First-principles data

1. Zr2Pt2Ga intermetallic (C2/c): r²SCAN average Zr Bader charge 1.66 e, average Pt Bader charge -1.49 e, average Ga Bader charge -0.35 e
2. Fr2RbHgF6 (Fm-3m): HSE computed Eg (direct) 1.22 eV
3. Tb2CuGe4O12 (P-1), at 300 K: r²SCAN ω at 50% κph accumulation 50 1/cm, ω at 90% κph accumulation 176 1/cm
4. NaLi2Ba3SbBi2 (Amm2): SevenNet-l3i5 (machine-learned potential) cell volume per atom 34.9 Å³ per atom
5. ordered In0.6Al0.4As0.2Sb0.8 (R3m): r²SCAN (remark: without LO-TO splitting) ω_max(Γ) 349 1/cm
6. Sc6CO5 (C2/m): r²SCAN Sc 3d contribution to N(EF) in states per eV per Sc atom 0.54, C 2p contribution to N(EF) in states per eV per C atom 0.046, O 2p contribution to N(EF) in states per eV per O atom 0.050
7. Rb2MgZn2Se4 (rubidium magnesium zinc selenide) (C2/m), (010) slab, slab thickness = 6.0 Å: HISS surface ionization potential (IP) 4.38 eV
8. K2NaMgF6 (potassium sodium magnesium fluoride) (Fm-3m): r²SCAN ε″ (interband, 0.5 eV) 2.1, ε″ (interband, 0.75 eV) 0.98, ε″ (interband, 1 eV) 0.38, ε″ (interband, 1.25 eV) 0.05, ε″ (interband, 1.5 eV) 0.49, ε″ (interband, 2 eV) 0.11